Simulation summary

ScNiP (space group No. 62), n-type carriers by r2SCAN+SOC (remark: The undoped crystal's own electrons and holes change the coefficient by 10 μV/K or more up to 10²⁰ per cm³ at 300 K, up to 10²¹ at 600 K and up to 10²¹ at 900 K, and the second set's often at heavier doping and lower temperature too. Those values hang on the overlap, and on giving electrons and holes the same relaxation time. r2SCAN can close a real gap. HSE06 gives these bands no gap) -> S at carrier concentration 1e+18 cm⁻³ and T = 600 K -34 uV/K, S at carrier concentration 1e+19 cm⁻³ and T = 600 K -37 uV/K, S at carrier concentration 1e+20 cm⁻³ and T = 600 K -62 uV/K, S at carrier concentration 1e+21 cm⁻³ and T = 600 K -102 uV/K